orthorhombic GaInAu2 (Pmmn) by r2SCAN, from the optical spectrum => plasma energy of the free electrons 7.30 eV
tetragonal Zn3Rh4Np (P4/mmm) by r2SCAN, from the optical spectrum => plasma energy of the free electrons 3.31 eV
tetragonal Cu3La4Sb8 (I-42m) by r2SCAN, from the optical spectrum => plasma energy of the free electrons 4.50 eV
orthorhombic Zr3Se4 (Cmmm) by r2SCAN+rVV10, from the optical spectrum => plasma energy of the free electrons 4.58 eV
trigonal Sb4AsTe7 (P-3m1) by r2SCAN, from the optical spectrum => plasma energy of the free electrons 2.51 eV
tetragonal CoFe6Si (P4/mmm) by r2SCAN, from the optical spectrum => plasma energy of the free electrons 5.18 eV
orthorhombic Zn8Sr3 (Immm) by r2SCAN, from the optical spectrum => plasma energy of the free electrons 4.76 eV
orthorhombic Ni5Nb2 (Ibam) by r2SCAN, from the optical spectrum => plasma energy of the free electrons 2.66 eV
orthorhombic PtLaGeSi (Cmcm) by r2SCAN, from the optical spectrum => plasma energy of the free electrons 4.39 eV
B2 CoAl (Pm-3m) by r2SCAN, from the optical spectrum => plasma energy of the free electrons 4.22 eV
CaMg4Ir (Cmcm) by r2SCAN, from the optical spectrum => plasma energy of the free electrons 4.08 eV
rhombohedral Ag5Pd3 (R-3m) by r2SCAN+rVV10, from the optical spectrum => plasma energy of the free electrons 6.60 eV